Calculated properties

crystal, space group, method, result
TaCu₃, #225, rSCAN, cell volume (16 atoms) 208.6 Å³
Al₃Pb, #221, r²SCAN+rVV10, cell volume 81.69 Å³; number of formula units Z 1
DyNiB₄, #139, r2SCAN, cell volume 477.6 Å³; number of atoms in the cell 48
WNbTe₄, #11, PBE+D3(BJ), cell volume (12 atoms) 296.8 Å³
HfTiSi4, C2/m, PET-MAD-S 1.6 (machine-learned potential), cell volume (24 atoms) 364.0 Å³; volume per atom 15.17 Å³
InGa₃P₂Bi₂, #6, PET-OMat-S (machine-learned potential), cell volume (8 atoms) 223.5 Å³
TaPtSe₄, #164, r²SCAN+D3(BJ), cell volume (Z = 1) 133.5 Å³; volume per atom 22.25 Å³
K₂CdZrO₄, #82, PBEsol, cell volume (Z = 2) 297.2 Å³
HfVMo₂, #10, PBEsol, cell volume (Z = 1) 63.50 Å³
W3MoN4, Pmm2, PET-OMAD-S (machine-learned potential), cell volume 80.40 Å³; number of formula units Z 1
K₂MgZnP₂, #115, HSEsol, cell volume 138.1 Å³; number of formula units Z 1
La₂TaAsO₈, #8, PBEsol, cell volume (Z = 2) 304.5 Å³; volume per atom 12.69 Å³